Y2In on diamond(110) by r²SCAN -> interface energy 3.41 J/m2
Sb on GaSb (001) by r²SCAN -> interface energy 0.508 J/m2
ScB<sub>12</sub> on diamond (001) by r²SCAN -> interface energy 1.87 J/m2
VIr on Cd<sub>2</sub>SeTe (001) by r²SCAN -> interface energy 1.37 J/m2
Mg on AlN (000-1) by r²SCAN -> interface energy 1.42 J/m2
Be on CdTe (110) by r²SCAN -> interface energy 1.77 J/m2
Ni5Ga3 on Si(111) by r²SCAN -> interface energy 0.40 J/m2
W on c-BN (001) by r²SCAN -> interface energy 5.13 J/m2
Pt<sub>3</sub>Ga on CdS (0001) by r²SCAN -> interface energy 1.11 J/m2
PtSn on Si (001) by r²SCAN -> interface energy 0.51 J/m2
WB2 on GaN(000-1) by r²SCAN -> interface energy 1.26 J/m2
NiSi on InGaAs<sub>2</sub> (110) by r²SCAN -> interface energy 1.08 J/m2